DFT (r2SCAN) gives a pair of La_Mg and Mg_La antisite defects in monoclinic La₄Mg₇Ge₆ [C2/m, #12] (charge: 0) an energy cost of swapping two nearby atoms of 2.06 eV.
DFT (r2SCAN) predicts that a pair of K_Pt and Pt_K antisite defects in tetragonal K₃PtH₅ [P4/mbm, #127] (charge: 0) (remark: ends as another defect, in which an exchanged atom lies far from the site that it was given) has an energy cost of swapping two nearby atoms of 2.66 eV.
DFT (r2SCAN) gives a pair of Bi_Si and Si_Bi antisite defects in cubic Bi₄Si₃O₁₂ [I4̄3d, #220] (charge: 0) an energy cost of swapping two nearby atoms of 2.97 eV.
DFT (r2SCAN) predicts that C and Si on each other's sites in 6H-SiC [P63mc] (charge: 0) has an energy cost of swapping two nearby atoms of 6.03 eV.
DFT (r2SCAN) gives a pair of S_Y and Y_S antisite defects in δ-Y₂S₃ [P2₁/m, #11] (charge: 0) (remark: ends as another defect, in which an exchanged atom lies far from the site that it was given) an energy cost of swapping two nearby atoms of 7.88 eV.
DFT (r2SCAN) predicts that a pair of Sc_Ti and Ti_Sc antisite defects in tetragonal Sc₂TiRh₅B₂ [P4/mbm, #127] (charge: 0) has an energy cost of swapping two nearby atoms of 0.72 eV.
r2SCAN+rVV10 predicts that a pair of Ga_In and In_Ga antisite defects in CuPt-ordered In₀.₅Ga₀.₅Sb [R3m, #160] (charge: 0) has an energy cost of swapping two nearby atoms of -0.20 eV.
DFT (r2SCAN) gives a pair of Al_Ge and Ge_Al antisite defects in orthorhombic Al₁₀Ge₂O₁₉ [Cmc2₁, #36] (charge: 0) an energy cost of swapping two nearby atoms of -1.50 eV.
DFT (r2SCAN) gives a pair of Ge_Sn and Sn_Ge antisite defects in orthorhombic ordered Sn₀.₅Ge₀.₅O₂ [Cmmm, #65] (charge: 0) an energy cost of swapping two nearby atoms of -0.13 eV.
DFT (r2SCAN) gives Si and Zr on each other's sites in β-ZrSi [Cmcm] (charge: 0) an energy cost of swapping two nearby atoms of 5.67 eV.